When RbAuBr6 (P-1) is calculated with HSE06, the theoretical band gap is 2.07 eV.
We ran r2SCAN on Dy2Ni3B6 (Cmmm) and found that its bulk modulus B_0 is 199 GPa.
We ran r2SCAN on TlCoMnSe3 (P21/m) and found that its theoretical E_gap with SO coupling is 0.00 eV.
We ran r2SCAN with HSE06 band edges on interstitial H in YCo3O6 (C2/m) (in equilibrium with the phases into which the crystal would decompose) and found that its formation energy in the +1 charge state with the Fermi level at the valence band maximum is -0.37 eV.
When Cu4AgZn5 (P4/mmm) is calculated with r2SCAN, the average QTAIM atomic volume of Cu is 12.8 Å³, the average QTAIM atomic volume of Ag is 17.4 Å³ and the average QTAIM atomic volume of Zn is 12.4 Å³.
When Co2C (Pnnm) is calculated with r2SCAN, the Drude plasma energy ħΩ_p is 2.22 eV, the rms Fermi velocity ⟨v_F²⟩^(1/2) is 1.98 ×10⁵ m/s, the bulk resistivity × electron mean free path is 22.3 ×10⁻¹⁶ Ω m², the smallest principal plasma frequency is 1.89 eV, the maximum plasma energy ħω_p is 2.52 eV and the ρ_0λ along the best axis is 17.0 ×10⁻¹⁶ Ω m².
We ran r2SCAN0 on Mg7Si4O14(OH)2 (C2) and found that its bulk modulus B_0 is 154 GPa. In the lab, Mg1.75SiH0.5O4 (alloy, hydrous wadsleyite, Imma) shows a bulk modulus of 153 GPa (single crystal, 298 K, K0' fixed at 4, X-ray diffraction).
When K2Ba2BiSb (P-4m2) ((1+1) SL) is calculated with AM05, the theoretical band gap is 0.95 eV.
We ran HISS on the Nb6Mn5Ru (001) surface (Immm) (19.4 Å slab) and found that its work function Φ is 4.57 eV.
We ran r2SCAN on Li4Ag4Se3S (Cm) (remark: doubtful) and found that its static k value is 11.8.
When Fe(H2PO4)2·2H2O (P21/c) is calculated with r2SCAN+U+rVV10 shifted to the HSE06 gap, the index of refraction for 589 nm light polarized perpendicular to the bc-plane is 1.56, the n_b(589 nm) is 1.60 and the RI at 589 nm (along c) is 1.62.
We ran r2SCAN+rVV10 on Cmcm TiSi2(010)/P6_3/mmc Cr2AlC(0001) and found that its work of separation W_sep is 5.26 J m⁻², its shortest distance across the interface is 2.39 Å and its Φ(film) − Φ(substrate) is 0.55 eV.
When Mg2TaPd3 (P4/mmm) is calculated with PET-MAD-S 1.6 (machine-learned potential), the Hill-averaged shear modulus G_H is 44.71 GPa, the VRH Young's modulus is 118.1 GPa, the C11 is 159.7 GPa, the C12 is 75.39 GPa, the C13 is 96.62 GPa and the C33 is 134.7 GPa.
We ran r2SCAN on Li4CuWO6 (C2) and found that its minimum tungsten–oxygen bond distance d_min is 1.90 Å, its minimum copper–oxygen bond distance d_min is 1.95 Å and its minimum lithium–oxygen bond distance d_min is 2.03 Å.
We ran r2SCAN+rVV10 and r2SCAN on C10H16Li4N2O10 (P-1) and found that its frequency of the strongest IR mode is 3302 1/cm, its integrated IR intensity (strongest peak) is 3618 km/mol, its sum of infrared (IR) band intensities is 16458 km/mol and its highest longitudinal-optic (LO) polar mode frequency is 3721 1/cm.
We ran PET-OMATPES (a learned potential that was trained on r2SCAN), at its own relaxed structure and not DFT's on CsCl-type CsI (Pm-3m) and found that its formation energy per atom is -1.78 eV/atom. In the lab, it shows a formation enthalpy of -337 kJ/mol (298 K).
When NiPt3 (P4/mmm) is calculated with r2SCAN, the axial strain ε_a (%) at a volume strain of 1% is 0.30 and the percent expansion of the c axis for 1% volume expansion is 0.40.
We ran r2SCAN on SrLaRu2Ge2 (P4mm) and found that its λ is 0.40, its percentage of the electron-phonon coupling constant λ from the three lowest branches is 37 %, its superconducting critical temperature T_c is 0.22 K, its anisotropic superconducting transition temperature is 0.27 K, its superconducting transition temperature from the McMillan formula is 0.27 K and its Allen-Dynes superconducting critical temperature is 0.27 K.
We ran r2SCAN on Cu2AgAu (P2/m) (on the lattice of Pd2AgAu) and found that its lowest zone-centre optic mode frequency (negative when imaginary) is 20.71 1/cm.
We ran r2SCAN on ScAsO4 (Cmcm) and found that its pressure coefficient of the band gap dE_g/dP is 7.2 meV/GPa, its theoretical dE_g/d ln V is -0.58 eV, its theoretical rate of change of the minimum vertical gap with the natural logarithm of volume is -0.13 eV and its modulus of hydrostatic compression is 79.8 GPa.
We ran r2SCAN on Sc6PdP2S3 (C2/m) and found that its minimum scandium–sulfur bond distance d_min is 2.58 Å, its minimum scandium–phosphorus bond distance d_min is 2.61 Å and its minimum scandium–palladium bond distance d_min is 2.68 Å.
We ran r2SCAN+rVV10 on the CoSi2(111)/1L-SnS2 junction and found that its work of separation without relaxation is 0.862 J m⁻², its height of the monolayer above the substrate surface is 2.195 Å and its contact work function is 5.143 eV.
When F-43m SiC(110)/Fm-3m PbSe(110) is calculated with r2SCAN+rVV10, the work of separation W_sep is 1.62 J m⁻², the shortest distance across the interface is 2.33 Å and the interface dipole potential step ΔV is 0.824 eV.
When La3Mg3Ru2 (C2/m) is calculated with r2SCAN, the CIE 1976 lightness is 79, the a* (CIELAB colour) is -1, the CIE b* is 2 and the CIELAB chroma C* is 3.
When Zr2Ru6C (Fm-3m) (on the lattice of Ti2Ru6C) is calculated with r2SCAN, the average distance from each atom to its closest neighbor is 2.182 Å and the avg. NN distance at the Zr site (12 neighbors) is 2.765 Å.
We ran r2SCAN on LaYRuCu (F-43m) and found that its La 5d partial density of states at the Fermi level per eV per La atom is 0.65, its La 4f partial density of states at the Fermi level per eV per La atom is 0.080, its Y 4d partial density of states at the Fermi level per eV per Y atom is 0.47, its Ru 4d partial density of states at the Fermi level per eV per Ru atom is 0.71 and its Cu 3d partial density of states at the Fermi level per eV per Cu atom is 0.090.
When defect chalcopyrite HgGa2Te4 is calculated with HSE06 + SOC, the electrical conductivity per relaxation time σ/τ of the undoped material at 600 K is 1.7e-05 ×10¹⁸ per Ω m s and the electrical conductivity per relaxation time σ/τ of the undoped material at 900 K is 0.0022 ×10¹⁸ per Ω m s.
We ran HSE06 on LiSnI3 (Cmc21) and found that its mean atomic volume is 42.0 Å^3/atom.
When neutral v(Ag) in Ag2GaAlO4 (P-3m1) (silver chemical potential at its upper limit) is calculated with r2SCAN, the unrelaxed formation energy E_f is 1.80 eV.
We ran r2SCAN on CaScGa2Al2 (P-3m1) and found that its Drude plasma energy ħΩ_p is 4.15 eV, its rms Fermi velocity ⟨v_F²⟩^(1/2) is 5.17 ×10⁵ m/s, its bulk resistivity × electron mean free path is 16.1 ×10⁻¹⁶ Ω m², its smallest principal plasma frequency is 4.12 eV, its maximum plasma energy ħω_p is 4.23 eV and its ρ_0λ along the best axis is 15.2 ×10⁻¹⁶ Ω m².
We ran r2SCAN+rVV10 on P3m1 CuScS2(11-20)/P6_3/mmc MoSe2(0001) and found that its work of separation W_sep is 0.397 J m⁻², its shortest distance across the interface is 3.15 Å and its interface dipole potential step ΔV is 0.185 eV.
We ran r2SCAN on Hf2Si (I4/mcm) and found that its average linear coefficient of thermal expansion (CTE) at 1000 K is 7.6 ppm/K and its average linear coefficient of thermal expansion (CTE) at 1300 K is 7.7 ppm/K.